Calculated properties

Q: What does DFT-HSE06 give for Sr2NiCuSb2 (P-6m2)?
A: The unit-cell volume (Z = 1) is 155.0 Å³.